DFT results

1. BiSb3Te6 (R3m, no. 160): r2SCAN + SOC (remark: The undoped crystal's own electrons and holes change the coefficient by 10 μV/K or more up to 10¹⁹ per cm³ at 300 K, up to 10¹⁹ at 600 K and up to 10²⁰ at 900 K, and the second set's often at heavier doping and lower temperature too. Those values hang on the gap, and on giving electrons and holes the same relaxation time. r2SCAN usually makes a gap too narrow. HSE06 gives these bands a gap of 0.13 eV) intrinsic conductivity per unit relaxation time (σ/τ) at T = 300 K 0.42 ×10¹⁸ per Ω m s, intrinsic conductivity per unit relaxation time (σ/τ) at T = 600 K 2.5 ×10¹⁸ per Ω m s, intrinsic conductivity per unit relaxation time (σ/τ) at T = 900 K 5.3 ×10¹⁸ per Ω m s
2. NaLi5Sn4 (R3m): HSE06 + SOC intrinsic conductivity per unit relaxation time (σ/τ) at T = 300 K 170 ×10¹⁸ per Ω m s, intrinsic conductivity per unit relaxation time (σ/τ) at T = 600 K 170 ×10¹⁸ per Ω m s, intrinsic conductivity per unit relaxation time (σ/τ) at T = 900 K 170 ×10¹⁸ per Ω m s
3. NaTa3N5 (Cmcm, no. 63): HSE06 + SOC intrinsic conductivity per unit relaxation time (σ/τ) at T = 300 K 140 ×10¹⁸ per Ω m s, intrinsic conductivity per unit relaxation time (σ/τ) at T = 600 K 140 ×10¹⁸ per Ω m s, intrinsic conductivity per unit relaxation time (σ/τ) at T = 900 K 130 ×10¹⁸ per Ω m s
4. CaIn2 (P63/mmc, no. 194): HSE06 + SOC intrinsic conductivity per unit relaxation time (σ/τ) at T = 300 K 94 ×10¹⁸ per Ω m s, intrinsic conductivity per unit relaxation time (σ/τ) at T = 600 K 96 ×10¹⁸ per Ω m s, intrinsic conductivity per unit relaxation time (σ/τ) at T = 900 K 100 ×10¹⁸ per Ω m s
5. AgCuAl2Te4 (I-42m): HSE06 + SOC intrinsic a-axis conductivity normalised by the relaxation time τ at 900 K 0.0014 ×10¹⁸ per Ω m s, σ_c/τ (undoped, 900 K) 0.0010 ×10¹⁸ per Ω m s
6. orthorhombic ZnSb: r2SCAN + SOC (remark: The undoped crystal's own electrons and holes change the coefficient by 10 μV/K or more up to 10¹⁹ per cm³ at 600 K and up to 10¹⁹ at 900 K, and the second set's often at heavier doping and lower temperature too. Those values, of which some even have their sign reversed, hang on the gap, and on giving electrons and holes the same relaxation time. r2SCAN usually makes a gap too narrow. HSE06 gives these bands a gap of 0.57 eV) σ_c/τ (undoped, 300 K) 0.0053 ×10¹⁸ per Ω m s, σ_c/τ (undoped, 600 K) 0.38 ×10¹⁸ per Ω m s, σ_c/τ (undoped, 900 K) 1.9 ×10¹⁸ per Ω m s
7. Ca2Ge (Pnma): HSE06 + SOC intrinsic conductivity per unit relaxation time (σ/τ) at T = 600 K 0.0036 ×10¹⁸ per Ω m s, intrinsic conductivity per unit relaxation time (σ/τ) at T = 900 K 0.072 ×10¹⁸ per Ω m s
8. BiZnO2F (P4mm, no. 99): r2SCAN + SOC intrinsic conductivity per unit relaxation time (σ/τ) at T = 900 K 0.0022 ×10¹⁸ per Ω m s
9. LaAsTe (Pnma, no. 62): HSE06 + SOC intrinsic a-axis conductivity normalised by the relaxation time τ at 300 K 0.0015 ×10¹⁸ per Ω m s, intrinsic a-axis conductivity normalised by the relaxation time τ at 600 K 0.15 ×10¹⁸ per Ω m s, intrinsic a-axis conductivity normalised by the relaxation time τ at 900 K 0.80 ×10¹⁸ per Ω m s, b-axis electrical conductivity per relaxation time σ/τ of the undoped material at 300 K 0.0017 ×10¹⁸ per Ω m s, b-axis electrical conductivity per relaxation time σ/τ of the undoped material at 600 K 0.21 ×10¹⁸ per Ω m s, b-axis electrical conductivity per relaxation time σ/τ of the undoped material at 900 K 1.4 ×10¹⁸ per Ω m s
10. Sr5P4 (Cmce, no. 64): r2SCAN + SOC (remark: The undoped crystal's own electrons and holes change the coefficient by 10 μV/K or more up to 10¹⁸ per cm³ at 900 K, and the second set's often at heavier doping and lower temperature too. Those values hang on the gap, and on giving electrons and holes the same relaxation time. r2SCAN usually makes a gap too narrow. HSE06 gives these bands a gap of 1.49 eV) intrinsic conductivity per unit relaxation time (σ/τ) at T = 600 K 0.00057 ×10¹⁸ per Ω m s, intrinsic conductivity per unit relaxation time (σ/τ) at T = 900 K 0.027 ×10¹⁸ per Ω m s
11. Ge2SeS (R3m, no. 160): r2SCAN + SOC (remark: The undoped crystal's own electrons and holes change the coefficient by 10 μV/K or more up to 10¹⁹ per cm³ at 600 K and up to 10²⁰ at 900 K, and the second set's often at heavier doping and lower temperature too. Those values, of which some even have their sign reversed, hang on the gap, and on giving electrons and holes the same relaxation time. r2SCAN usually makes a gap too narrow. HSE06 gives these bands a gap of 0.64 eV) intrinsic a-axis conductivity normalised by the relaxation time τ at 300 K 0.0018 ×10¹⁸ per Ω m s, intrinsic a-axis conductivity normalised by the relaxation time τ at 600 K 0.19 ×10¹⁸ per Ω m s, intrinsic a-axis conductivity normalised by the relaxation time τ at 900 K 1.1 ×10¹⁸ per Ω m s, σ_c/τ (undoped, 600 K) 0.35 ×10¹⁸ per Ω m s, σ_c/τ (undoped, 900 K) 2.0 ×10¹⁸ per Ω m s
12. Ba2SnSbP (P21/m, no. 11): r2SCAN + SOC (remark: The undoped crystal's own electrons and holes change the coefficient by 10 μV/K or more up to 10¹⁹ per cm³ at 300 K, up to 10²⁰ at 600 K and up to 10²⁰ at 900 K, and the second set's often at heavier doping and lower temperature too. Those values, of which some even have their sign reversed, hang on the gap, and on giving electrons and holes the same relaxation time. r2SCAN usually makes a gap too narrow. HSE06 gives these bands a gap of 0.23 eV) intrinsic conductivity per unit relaxation time (σ/τ) at T = 300 K 0.36 ×10¹⁸ per Ω m s, intrinsic conductivity per unit relaxation time (σ/τ) at T = 600 K 2.0 ×10¹⁸ per Ω m s, intrinsic conductivity per unit relaxation time (σ/τ) at T = 900 K 4.2 ×10¹⁸ per Ω m s
13. ZnIn2SnP4 (I-42m): r2SCAN + SOC intrinsic conductivity per unit relaxation time (σ/τ) at T = 600 K 0.00014 ×10¹⁸ per Ω m s, intrinsic conductivity per unit relaxation time (σ/τ) at T = 900 K 0.0081 ×10¹⁸ per Ω m s
14. Cd4BeTe5 (I-4): r2SCAN + SOC intrinsic a-axis conductivity normalised by the relaxation time τ at 900 K 0.00087 ×10¹⁸ per Ω m s, σ_c/τ (undoped, 900 K) 0.00088 ×10¹⁸ per Ω m s
15. ZrCuGeAs (P4/nmm, no. 129): r2SCAN + SOC (remark: The undoped crystal's own electrons and holes change the coefficient by 10 μV/K or more up to 10²¹ per cm³ at 300 K, up to 10²¹ at 600 K and up to 10²¹ at 900 K, and the second set's often at heavier doping and lower temperature too. Those values, of which some even have their sign reversed, hang on the overlap, and on giving electrons and holes the same relaxation time. r2SCAN can close a real gap) intrinsic a-axis conductivity normalised by the relaxation time τ at 300 K 260 ×10¹⁸ per Ω m s, intrinsic a-axis conductivity normalised by the relaxation time τ at 600 K 250 ×10¹⁸ per Ω m s, intrinsic a-axis conductivity normalised by the relaxation time τ at 900 K 250 ×10¹⁸ per Ω m s, σ_c/τ (undoped, 300 K) 61 ×10¹⁸ per Ω m s, σ_c/τ (undoped, 600 K) 63 ×10¹⁸ per Ω m s, σ_c/τ (undoped, 900 K) 66 ×10¹⁸ per Ω m s
16. HoB2C2 (P4/mbm, no. 127): hybrid DFT (HSE06) intrinsic a-axis conductivity normalised by the relaxation time τ at 300 K 630 ×10¹⁸ per Ω m s, intrinsic a-axis conductivity normalised by the relaxation time τ at 600 K 630 ×10¹⁸ per Ω m s, intrinsic a-axis conductivity normalised by the relaxation time τ at 900 K 630 ×10¹⁸ per Ω m s, σ_c/τ (undoped, 300 K) 630 ×10¹⁸ per Ω m s, σ_c/τ (undoped, 600 K) 620 ×10¹⁸ per Ω m s, σ_c/τ (undoped, 900 K) 610 ×10¹⁸ per Ω m s